Computed values

Mg4RhBi in C2/c; DFT (r2SCAN); Fermi-level DOS projected onto Rh 4d orbitals (per eV per Rh atom) 0.35; Fermi-level DOS projected onto Bi 6s orbitals (per eV per Bi atom) 0.017; Fermi-level DOS projected onto Bi 6p orbitals (per eV per Bi atom) 0.30
Mn5Sb4 in P-6m2; DFT (r2SCAN); Fermi-level DOS projected onto Mn 3d orbitals (per eV per Mn atom) 0.66; Fermi-level DOS projected onto Sb 5s orbitals (per eV per Sb atom) 0.030; Fermi-level DOS projected onto Sb 5p orbitals (per eV per Sb atom) 0.31